Simulation summary

Within AFQMC on cohesion (with the RPA's size correction), Tl2BaO2 (R-3m) is found to have a cohesive energy by AFQMC of 3.89 eV per atom and a share of the cohesive energy that comes from correlation of 52.7 %.